Within r2SCAN+DMFT at 600 K with a fixed double counting, paramagnetic, scandium iron aluminum germanide (Sc3FeAl3Ge2) (space group P-62m, No. 189) is found to have a DMFT-calculated electronic gap of the paramagnet of 0.0 eV, a mass enhancement m*/m from DFT+DMFT of 1.08, a largest single-axis instantaneous local moment from dynamical mean-field theory of 1.68 Bohr magnetons and a maximum persistent local magnetic moment along one axis in the paramagnetic state (DMFT) of 0.11 Bohr magnetons.
Within r2SCAN+DMFT at 600 K with a fixed double counting, paramagnetic, Y2Ru intermetallic (space group I4/mcm, No. 140) is found to have a DMFT-calculated electronic gap of the paramagnet of 0.0 eV, a mass enhancement m*/m from DFT+DMFT of 1.02 and an equal-time local moment from DMFT of 1.421 Bohr magnetons.
chromium iridium molybdenum oxide (CrIr2MoO10) (space group P1, No. 1) (double counting: following, bands: pbesol, kelvin: 600) was studied in PBEsol+DMFT at 600 K, paramagnetic, where its DMFT-calculated electronic gap of the paramagnet equals 0.0 eV, its long-lived local magnetic moment (DMFT) equals 2.05 Bohr magnetons and its equal-time local moment from DMFT equals 2.54 Bohr magnetons.
Within r2SCAN+DMFT at 600 K with a fixed double counting, paramagnetic, τ-Ni21B6Sb2 is found to have a DMFT-calculated electronic gap of the paramagnet of 0.0 eV, a mass enhancement m*/m from DFT+DMFT of 1.47, a γ_DMFT per f.u. of 70.6 mJ/(mol K²), a largest single-axis instantaneous local moment from dynamical mean-field theory of 1.01 Bohr magnetons and a maximum persistent local magnetic moment along one axis in the paramagnetic state (DMFT) of 0.29 Bohr magnetons.
Within PBEsol+DMFT at 600 K with a fixed double counting, paramagnetic, L12 Fe3Ge is found to have a DMFT-calculated electronic gap of the paramagnet of 0.0 eV, a largest single-axis instantaneous local moment from dynamical mean-field theory of 2.30 Bohr magnetons and a maximum persistent local magnetic moment along one axis in the paramagnetic state (DMFT) of 1.73 Bohr magnetons.
Mn2NbGa intermetallic (space group Fm-3m, No. 225) (double counting: fixed, bands: r2scan, kelvin: 600) was studied in r2SCAN+DMFT at 600 K with a fixed double counting, paramagnetic, where its DMFT-calculated electronic gap of the paramagnet equals 0.0 eV, its maximum persistent local magnetic moment along one axis in the paramagnetic state (DMFT) equals 1.34 Bohr magnetons and its largest single-axis instantaneous local moment from dynamical mean-field theory equals 2.36 Bohr magnetons.
Within r2SCAN+DMFT at 600 K with a fixed double counting, paramagnetic, nickel rhodium telluride (NiRhTe4) (space group P21/c, No. 14) (double counting: fixed, bands: r2scan, kelvin: 600) is found to have a DMFT-calculated electronic gap of the paramagnet of 0.0 eV, a maximum persistent local magnetic moment along one axis in the paramagnetic state (DMFT) of 0.34 Bohr magnetons and a largest single-axis instantaneous local moment from dynamical mean-field theory of 1.16 Bohr magnetons.
In the lab, RhBi2 (phase not stated) shows a band gap of 0 eV (a metal, no gap). Within PBEsol+DMFT at 600 K with a fixed double counting, paramagnetic, RhBi2 (space group P-1) is found to have a DMFT-calculated electronic gap of the paramagnet of 0.0 eV, a mass enhancement m*/m from DFT+DMFT of 1.00, a γ_DMFT per f.u. of 1.4 mJ/(mol K²), a largest single-axis instantaneous local moment from dynamical mean-field theory of 1.15 Bohr magnetons and a maximum persistent local magnetic moment along one axis in the paramagnetic state (DMFT) of 0.00 Bohr magnetons.
vanadium manganese carbide (V4Mn2C5) (space group C2/m, No. 12) (double counting: fixed, bands: pbesol, kelvin: 600) was studied in PBEsol+DMFT at 600 K with a fixed double counting, paramagnetic, where its DMFT-calculated electronic gap of the paramagnet equals 0.0 eV, its maximum persistent local magnetic moment along one axis in the paramagnetic state (DMFT) equals 1.61 Bohr magnetons and its largest single-axis instantaneous local moment from dynamical mean-field theory equals 2.42 Bohr magnetons.
Within r2SCAN+DMFT at 600 K with a fixed double counting, paramagnetic, sodium niobium selenide (NaNb6Se8) (space group P-3, No. 147) is found to have a DMFT-calculated electronic gap of the paramagnet of 0.0 eV, a mass enhancement m*/m from DFT+DMFT of 1.09, an equal-time local moment from DMFT of 1.626 Bohr magnetons and a long-lived local magnetic moment (DMFT) of 0.00 Bohr magnetons.
NiFe2Se3 (space group R-3c) was studied in PBEsol+DMFT at 600 K with a fixed double counting, paramagnetic, where its DMFT-calculated electronic gap of the paramagnet equals 0.0 eV, its equal-time local moment from DMFT equals 2.94 Bohr magnetons and its long-lived local magnetic moment (DMFT) equals 2.70 Bohr magnetons.
Within PBEsol+DMFT at 600 K with a fixed double counting, paramagnetic, titanium tungsten molybdenum boride (Ti3WMo2B4) (space group Amm2, No. 38) is found to have a DMFT-calculated electronic gap of the paramagnet of 0.0 eV, a mass enhancement m*/m from DFT+DMFT of 1.10, a γ_DMFT per f.u. of 9.4 mJ/(mol K²), a largest single-axis instantaneous local moment from dynamical mean-field theory of 1.72 Bohr magnetons and a maximum persistent local magnetic moment along one axis in the paramagnetic state (DMFT) of 0.10 Bohr magnetons.